DFT results

wolframite InTaO4 in P2/c by r2SCAN => unit cell volume (12 atoms) 145.1 Å³, volume per atom 12.09 Å³
HfNbO6Sr2 in I4/m, tetragonal by WC => unit cell volume 264.4 Å³, number of atoms in the cell 20
Y4C4Te in P-1 by r2SCAN+rVV10 => unit cell volume (9 atoms) 186.4 Å³
IK2NaO in P4/mmm, tetragonal by r2SCAN => unit cell volume 134.8 Å³, number of formula units Z 1
Au4Ca5Cd in P4/mmm, tetragonal by r2SCAN => unit cell volume 243.3 Å³, number of formula units Z 1
MoN3Nb2 in P-6m2, hexagonal by PBEsol => unit cell volume (Z = 1) 62.41 Å³, volume per atom 10.40 Å³
AgAuMg2 in Fm-3m, cubic by LDA => unit cell volume 267.6 Å³, number of formula units Z 4
Si2TiW in Pmm2, orthorhombic by r2SCAN => unit cell volume 58.22 Å³, number of atoms in the cell 4, volume per atom 14.56 Å³
AlGa2N4Y in P-42m, tetragonal by PET-OMat-S (machine-learned potential) => unit cell volume (Z = 1) 104.2 Å³
Hg3PdRb in P63/mmc, hexagonal by r2SCAN+rVV10 => unit cell volume (10 atoms) 263.2 Å³
GeO4Si in I-4, tetragonal by HSE06 => unit cell volume 189.8 Å³, number of formula units Z 2
AlGaIn2O6 in Cm, monoclinic by MACE-MPA-0 (machine-learned potential) => unit cell volume 240.2 Å³, number of formula units Z 2, volume per atom 12.01 Å³
GaZr2 in I4/mcm, tetragonal by PBE => unit cell volume 245.8 Å³, number of atoms in the cell 12
CuS4Sn2Tl in Cmcm, orthorhombic by r2SCAN => unit cell volume (Z = 4) 731.2 Å³
TiPt2S6 in C2/m by HSE06+D3(BJ) => unit cell volume 333.8 Å³, number of atoms in the cell 18
Cu4O3Sr in Cm, monoclinic by r2SCAN => unit cell volume 2222 Å³, number of atoms in the cell 160, volume per atom 13.89 Å³